First-principles data

According to DFT (r2SCAN), the Sc-W-Ir compound ScWIr<sub>6</sub> (No. 123) has an electrons per atom (filled shells, Sc 3d) of 2.0, a band centre from the Fermi level (filled shells, Sc 3d) of -2.88 eV, an electrons per atom (filled shells, W 5d) of 4.8, a band centre from the Fermi level (filled shells, W 5d) of -3.85 eV, an electrons per atom (filled shells, Ir 5d) of 7.9 and a band centre from the Fermi level (filled shells, Ir 5d) of -3.38 eV. According to DFT (r2SCAN), the La-Co-Au compound La<sub>5</sub>CoAu<sub>2</sub> (No. 55) has an electrons per atom (filled shells, Au 5d) of 9.5 and a band centre from the Fermi level (filled shells, Au 5d) of -4.96 eV. At the DFT (r2SCAN) level, the La-Pt-Zn compound La<sub>5</sub>PtZn<sub>2</sub> (No. 55) shows an electrons per atom (filled shells, Zn 3d) of 9.9 and a band centre from the Fermi level (filled shells, Zn 3d) of -7.12 eV. At the r2SCAN+rVV10 level, Rb<sub>4</sub>AgAuAs<sub>2</sub> (rubidium silver gold arsenide) (No. 12) shows an electrons per atom (filled shells, Rb 4p) of 6.0, a band centre from the valence band top (filled shells, Rb 4p) of -12.12 eV, an electrons per atom (filled shells, Ag 4d) of 9.8, a band centre from the valence band top (filled shells, Ag 4d) of -4.10 eV, an electrons per atom (filled shells, Au 5d) of 9.7 and a band centre from the valence band top (filled shells, Au 5d) of -3.69 eV. According to r2SCAN+rVV10, C11H9BrN4S (Pc) has an electrons per atom (filled shells, C 2p) of 2.7, a band centre from the valence band top (filled shells, C 2p) of -5.23 eV, an electrons per atom (filled shells, H 1s) of 0.7, a band centre from the valence band top (filled shells, H 1s) of -5.77 eV, an electrons per atom (filled shells, N 2p) of 3.3 and a band centre from the valence band top (filled shells, N 2p) of -4.47 eV. At the DFT (r2SCAN) level, SrY2Ga6 (P6/mmm) shows an electrons per atom (filled shells, Y 4d) of 1.9, a band centre from the Fermi level (filled shells, Y 4d) of -1.89 eV, an electrons per atom (filled shells, Ga 4s) of 1.0, a band centre from the Fermi level (filled shells, Ga 4s) of -6.98 eV, an electrons per atom (filled shells, Ga 4p) of 2.5 and a band centre from the Fermi level (filled shells, Ga 4p) of -2.59 eV. At the DFT (r2SCAN) level, orthorhombic TmRh4B4 shows an electrons per atom (filled shells, Tm 5d) of 1.9, a band centre from the Fermi level (filled shells, Tm 5d) of -3.77 eV, an electrons per atom (filled shells, Rh 4d) of 8.1, a band centre from the Fermi level (filled shells, Rh 4d) of -3.72 eV, an electrons per atom (filled shells, B 2p) of 2.4 and a band centre from the Fermi level (filled shells, B 2p) of -4.98 eV. According to DFT (r2SCAN), Na4CeIn3S8 (R-3m) has an electrons per atom (filled shells, S 3p) of 4.8 and a band centre from the Fermi level (filled shells, S 3p) of -3.52 eV. At the r2SCAN+rVV10 level, Ag2MgCl5 (C2/m) shows an electrons per atom (filled shells, Ag 4d) of 9.7, a band centre from the Fermi level (filled shells, Ag 4d) of -2.98 eV, an electrons per atom (filled shells, Cl 3p) of 5.6 and a band centre from the Fermi level (filled shells, Cl 3p) of -2.77 eV. According to DFT (r2SCAN), the La-Au-Sn compound La<sub>3</sub>Au<sub>4</sub>Sn<sub>2</sub> (No. 12) has an electrons per atom (filled shells, La 5d) of 2.1, a band centre from the Fermi level (filled shells, La 5d) of -2.58 eV, an electrons per atom (filled shells, La 4f) of 0.2, a band centre from the Fermi level (filled shells, La 4f) of -1.84 eV, an electrons per atom (filled shells, Au 5d) of 9.6 and a band centre from the Fermi level (filled shells, Au 5d) of -4.74 eV. At the DFT (r2SCAN) level, HfCrAs<sub>2</sub> (hafnium chromium arsenide) (No. 164) shows an electrons per atom (filled shells, Hf 5d) of 3.0, an electrons per atom (filled shells, Cr 3d) of 4.9, a band centre from the Fermi level (filled shells, Cr 3d) of -2.37 eV, an electrons per atom (filled shells, As 4s) of 1.5, a band centre from the Fermi level (filled shells, As 4s) of -11.46 eV and an electrons per atom (filled shells, As 4p) of 3.8. According to DFT (r2SCAN), DyCuGe (dysprosium copper germanide) (No. 186) has an electrons per atom (filled shells, Dy 5d) of 2.2, a band centre from the Fermi level (filled shells, Dy 5d) of -3.02 eV, an electrons per atom (filled shells, Cu 3d) of 9.7, a band centre from the Fermi level (filled shells, Cu 3d) of -3.64 eV, an electrons per atom (filled shells, Ge 4s) of 1.4 and a band centre from the Fermi level (filled shells, Ge 4s) of -9.19 eV. At the DFT (r2SCAN) level, the Hf-Mn-Ru-Pt compound HfMnRuPt (No. 216) shows an electrons per atom (filled shells, Pt 5d) of 8.9 and a band centre from the Fermi level (filled shells, Pt 5d) of -4.58 eV. According to DFT (r2SCAN), Rb3AmO4 (P2/c) has an electrons per atom (filled shells, Rb 4p) of 5.9, a band centre from the valence band top (filled shells, Rb 4p) of -10.71 eV, an electrons per atom (filled shells, Am 6d) of 1.5, a band centre from the valence band top (filled shells, Am 6d) of -2.92 eV, an electrons per atom (filled shells, Am 5f) of 5.8 and a band centre from the valence band top (filled shells, Am 5f) of -1.36 eV. At the DFT (r2SCAN) level, Pd<sub>2</sub>AuSb (palladium gold antimonide) (No. 123) shows an electrons per atom (filled shells, Sb 5p) of 3.1 and a band centre from the Fermi level (filled shells, Sb 5p) of -4.56 eV. According to DFT (r2SCAN), K2PaSi3O9 (P63/m) has an electrons per atom (filled shells, K 3p) of 6.0, a band centre from the valence band top (filled shells, K 3p) of -15.69 eV, an electrons per atom (filled shells, Pa 6d) of 1.4, a band centre from the valence band top (filled shells, Pa 6d) of -6.91 eV, an electrons per atom (filled shells, Pa 5f) of 1.8 and a band centre from the valence band top (filled shells, Pa 5f) of -2.29 eV.